{"compound": "(011) ordered Sb2Se0.75S2.25 surface", "space_group": "P-1", "system": "2 S termination above Se, from the bulk band edges", "method": "r2SCAN+rVV10", "surface ionization energy [eV]": 6.01}
{"compound": "(311) V2TiO4 surface", "space_group": "Fd-3m", "system": "4 O termination above Ti, 3 V, Ti, 4 O and V, from the bulk band edges", "method": "r2SCAN+U", "surface ionization energy [eV]": 3.91}
{"compound": "(11-20) SnAlSbO6 surface", "space_group": "P312", "method": "r²SCAN", "surface ionization energy [eV]": 8.11}
{"compound": "HfZrO4", "space_group": "P-4m2", "system": "(102) surface, ending in half a plane of O over half a plane of O and Zr, from the bulk band edges", "method": "r²SCAN", "surface ionization energy [eV]": 8.26}